Simulation summary

Mg2Zn2SnGe3O12 (space group R3)
functional: rigid-ion Morse (force field)
cell volume V (hexagonal axes): 612.0 Å³
number of formula units Z: 3
volume per atom: 10.20 Å³

In4Al3P2As5 (space group R3m)
functional: PET-MAD-S 1.6 (machine-learned potential)
cell volume V (hexagonal axes, 42 atoms): 1060 Å³

Ca2Si5N8 (space group Cc)
functional: r²SCAN
cell volume V (Z = 4): 720.6 Å³

Zr6FeMg5 (space group Immm)
functional: PBEsol
cell volume V: 492.4 Å³
number of formula units Z: 2
volume per atom: 20.52 Å³